compound  symmetry  functional  result
La8Ni2Ru  C2/m  DFT (r2SCAN)  Js 0.031 T; P(EF) -1 %
Sc8SbTe3  Pm, no. 6  DFT (r2SCAN)  Js 0.039 T; P(EF) 11 %
RbK2GdNb2O8  P-3m1, no. 164  DFT (r2SCAN)  Js 0.32 T
La4AuIn3 intermetallic  P4/mmm, no. 123  DFT (r2SCAN)  Js 0.012 T; P(EF) 16 %